1. ordered In₀.₅Al₀.₅Sb (No. 115): AMSET without the carriers' screening of phonons (r2SCAN's bands fitted to HSE06's, with spin-orbit coupling) S (AMSET, ne = 10¹⁹ cm⁻³, T = 900 K) -337 μV/K, Fröhlich scattering rate for electrons in the pristine material at 900 K 29.3 per ps